Within HSE06, N substituting for O next to an In vacancy in InGaZnO4 [P2/m] (an ordered alloy) (remark: N_O–v_In(+4) may not be converged) is found to have a metastable charge-state transition level (+4/+3) referenced to the VBM of 2.09 eV and a metastable charge-state transition level (+4/+3) under the CBM of 0.89 eV. Tl2Ni3Se4 [Fmmm] (at 300 K) was studied in r²SCAN, where its median MFP of heat-carrying phonons equals 2.5 nm, its median group velocity of heat-carrying phonons equals 1.1 km s⁻¹ and its τ_median of heat-conducting phonons equals 2.3 ps.